First-principles data

| crystal | symmetry | system | functional | result |
|---|---|---|---|---|
| CrOF | Cmcm, No. 63 | - | r2SCAN+U+rVV10 | effective mass of electrons 1.60 m_0 |
| Y3Ru4Si12 | Cmce | - | PBEsol | resistivity at 300 K with current parallel to a 150 μΩ-cm; ρ (I ∥ b) at 300 K 110 μΩ-cm; c-axis resistivity at 300 K 120 μΩ-cm |
| ZnBeGe2As4 | I-42m, No. 121 | substitutional C on the As site, in the growth limit that most favours this defect | r2SCAN with HSE06 band edges | energy of defect formation with the Fermi level at the gap centre 2.41 eV |
| Bi6O8Se | R-3, No. 148 | at the lattice parameters of Bi6O8S | GW (G₀W₀@HSE06) | strong-absorption edge at α = 10 × 10⁴ cm⁻¹ 3.575 eV; reflectance at 589 nm 20.26 %; refractive index at a wavelength of 589 nm 2.637; imaginary part of the refractive index at 589 nm 0.000; refractive index at a wavelength of 193 nm 2.184; imaginary part of the refractive index at 193 nm 1.640 |
| Sn4MnTi | P6222, No. 180 | - | r2SCAN | volume per atom 22 Å^3/atom |
| RbCON4H | P-1 | (011) surface, ending in N over N and N | r2SCAN | displacement of surface nitrogen atoms away from the middle of the slab -0.26 Å |
| SiSe | Cmc21 | - | HSE06 with spin–orbit coupling | intrinsic carrier concentration at 600 K 3.5e+15 cm⁻³; intrinsic carrier concentration at 900 K 1.7e+17 cm⁻³ |
| Ga2Ni9Fe | P4/mmm, No. 123 | - | r2SCAN | Drude plasma frequency 4.10 eV; rms band velocity at the Fermi level 3.95 ×10⁵ m/s; ρ·λ 13.9 ×10⁻¹⁶ Ω m²; lowest plasma frequency ωp 3.84 eV; maximum Drude plasma frequency 4.22 eV; resistivity scaling figure of merit ρλ for the best axis 13.2 ×10⁻¹⁶ Ω m² |
| AlWFe2 | P4/mmm, No. 123 | - | r2SCAN | Fermi-level DOS including spin-orbit effects 0.40 per eV per atom; atomisation energy per atom including spin-orbit effects 5.13 eV atom⁻¹ |
| In3CuLa4 | Pmm2, No. 25 | - | MACE-MPA-0 (machine-learned potential) | ΔEf -0.4 eV atom⁻¹ |
| I41md NbP(001) grown on Pm-3m LaPd3(100) | - | - | r2SCAN+rVV10 | shortest interatomic distance across the interface 2.53 Å |
| ZrKS2 | R-3m, No. 166 | - | r2SCAN | nearest-neighbour Zr–S distance 2.63 Å; nearest-neighbour K–S distance 3.09 Å |